First-principles data

zincospiroffite (O₈Te₃Zn₂) was studied in r²SCAN, where its effective mass of electrons at an angle of 12° to [101̄] equals 0.77 m₀, its effective mass of electrons at an angle of 16° to [101] equals 3.5 m₀ and its effective electron mass in the b direction equals 3.9 m₀.
Br₆GaInZr (P3̄1c) was studied in r2SCAN+rVV10, where its electron effective mass in the ab plane equals 5.0 m₀ and its electron effective mass along the c axis equals 1.6 m₀.
Within r2SCAN+rVV10, AsTe (C2) is found to have an effective electron mass at 19° to the a* axis of 0.28 m₀, a me* (19° from [001]) of 0.50 m₀ and an effective electron mass in the b direction of 0.71 m₀.
Ac(OH)2Cl (Pnma) was studied in r²SCAN, where its effective electron mass in the b direction equals 0.38 m₀, its electron effective mass along the c axis equals 0.42 m₀ and its electron effective mass me* along the a direction equals 0.45 m₀.
Within r2SCAN+U, NaO₅TiU (C2/c) is found to have a me* (5° from [001]) of 3.0 m₀, an effective electron mass at 5° to the a* axis of 3.8 m₀ and an effective electron mass in the b direction of 6.3 m₀.
Rb4LaNp3S8 (R-3m) was studied in r2SCAN+rVV10, where its electron effective mass in the ab plane equals 0.48 m₀ and its electron effective mass along the c axis equals 0.77 m₀.
Within r2SCAN+rVV10, C₄H₅ClN₂O₄ (P2₁/c) is found to have an electron effective mass me* at 2° from a of 5.2 m₀, an effective electron mass in the b direction of 10 m₀ and an electron effective mass me* at 2° from the (001) normal of 38 m₀.
Within r²SCAN, CdCu₂O₄ (I4₁/amd) is found to have an electron effective mass in the ab plane of 1.0 m₀ and an electron effective mass along the c axis of 45 m₀.
Within r2SCAN+rVV10, AuN₂Te (P1̄) is found to have an electron effective mass me* at 5° from a of 0.29 m₀, an electron effective mass me* (8° off the b-axis) of 2.0 m₀ and an electron effective mass me* at 2° from the (001) normal of 21 m₀.
InNbO₅Sr (C2/c) was studied in r²SCAN, where its effective electron mass in the b direction equals 0.50 m₀, its effective mass of electrons at an angle of 6° to [101] equals 0.58 m₀ and its me* along [101̄] equals 0.95 m₀.
BaCdAs2O7 (P-1) was studied in r²SCAN, where its electron effective mass me* at 5° from a equals 0.36 m₀, its electron effective mass m* along a direction tilted 10° from the reciprocal axis b* equals 0.44 m₀ and its me* (8° from [001]) equals 0.47 m₀.
Within r2SCAN+U+rVV10, FeUBr6 (C2/m) is found to have a me* along [101] of 3.6 m₀.
O₂V (C2/c) was studied in r2SCAN+U, where its effective mass of electrons at an angle of 7° to [101] equals 2.4 m₀, its effective electron mass in the b direction equals 4.0 m₀ and its electron effective mass me* at 21° from a equals 12 m₀.
OY (Pmmn) was studied in r²SCAN, where its electron effective mass along the c axis equals 2.2 m₀, its electron effective mass me* along the a direction equals 2.8 m₀ and its effective electron mass in the b direction equals 8.5 m₀.
Within r2SCAN+rVV10, CdCeRbSe₃ (Cmcm) is found to have an electron effective mass me* along the a direction of 9.0 m₀.
(NH₄)₂CrF₅·6H₂O (P3̄c1) was studied in r2SCAN+U+rVV10, where its electron effective mass in the ab plane equals 35 m₀ and its electron effective mass along the c axis equals 27 m₀.
O₆Pb₂TiZr (R3) was studied in r²SCAN, where its electron effective mass in the ab plane equals 4.7 m₀ and its electron effective mass along the c axis equals 3.2 m₀.
Within r2SCAN+rVV10, BrI₇Nb₃ (Cm) is found to have an electron effective mass me* along the a direction of 2.9 m₀ and an effective electron mass in the b direction of 3.2 m₀.
Within r²SCAN, Ag₃Cl₂F₆Re (C2/m) is found to have an electron effective mass me* along the a direction of 3.0 m₀ and an effective electron mass in the b direction of 11 m₀.
Cs2Hg3I8 (Cm) was studied in r2SCAN+rVV10, where its effective mass of electrons at an angle of 15° to [101] equals 0.32 m₀, its effective mass of electrons at an angle of 13° to [101̄] equals 0.41 m₀ and its effective electron mass in the b direction equals 0.55 m₀.
CsGeHoSe₃ (P2₁/m) was studied in r2SCAN+rVV10, where its effective electron mass in the b direction equals 0.16 m₀, its electron effective mass me* at 4° from a equals 2.2 m₀ and its electron effective mass me* at 4° from the (001) normal equals 23 m₀.
Fr₂O₇RaU₂ (I4/mmm) was studied in r2SCAN+U, where its electron effective mass in the ab plane equals 2.8 m₀.
Y2PoO2 (I4/mmm) was studied in r²SCAN, where its electron effective mass in the ab plane equals 1.0 m₀ and its electron effective mass along the c axis equals 26 m₀.
Within r²SCAN, Cu₂O₃Ra₂ (C2/m) is found to have an effective mass of electrons at an angle of 12° to [101̄] of 0.53 m₀, an effective electron mass in the b direction of 1.1 m₀ and an electron effective mass me* at 32° from the (001) normal of 1.2 m₀.
C12H10MnN2O6 (C2/c) was studied in r2SCAN+rVV10, where its me* along [101] equals 23 m₀.
B₂InMnO₆ (P1̄) was studied in r2SCAN+U, where its me* (8° from [001]) equals 3.7 m₀ and its electron effective mass me* at 32° from a equals 14 m₀.
Cs₄O₆Y₂ (C2/m) was studied in r²SCAN, where its effective mass of electrons along the ab-plane normal equals 0.85 m₀, its effective electron mass in the b direction equals 1.0 m₀ and its electron effective mass me* along the a direction equals 2.1 m₀.
Within r2SCAN+rVV10, C12H12N2S2 (P21) is found to have an electron effective mass me* at 4° from a of 5.7 m₀, an electron effective mass me* at 4° from the (001) normal of 9.8 m₀ and an effective electron mass in the b direction of 11 m₀.
Within r2SCAN+rVV10, H₆KNiRb (P3m1) is found to have an electron effective mass in the ab plane of 0.79 m₀ and an electron effective mass along the c axis of 5.1 m₀.
Ba₂NdO₆Sb (R3̄) was studied in r²SCAN, where its electron effective mass in the ab plane equals 0.49 m₀ and its electron effective mass along the c axis equals 0.50 m₀.
Within r2SCAN+rVV10, Br₂Cl₄Cs₂Po (I4/mmm) is found to have an electron effective mass in the ab plane of 0.69 m₀ and an electron effective mass along the c axis of 0.42 m₀.
Ca₃HNaSb₂ (Immm) was studied in r2SCAN+rVV10, where its electron effective mass along the c axis equals 0.52 m₀, its effective electron mass in the b direction equals 0.58 m₀ and its electron effective mass me* along the a direction equals 1.0 m₀.